Computed values

- Cs2MgF4(001) in I4/mmm, No. 139: r2SCAN CO adsorption energy with the functional used in this calculation -0.094 eV, internal bond length r of CO(ads) 1.128 angstrom